crystal; space group; system; functional; result
ZnxMg1−xGeO3 (x = 0.625); R-3; random substitutional alloy; DFT-r2SCAN; "mean nearest-neighbour Zn–O distance 2.14 Å; mean nearest-neighbour Mg–O distance 2.11 Å"
tetragonal La5Si2As; I4/mcm; -; DFT-r2SCAN; "mean Bader effective charge Q_B of La 1.02 e; mean Bader effective charge Q_B of Si -1.63 e; mean Bader effective charge Q_B of As -1.83 e"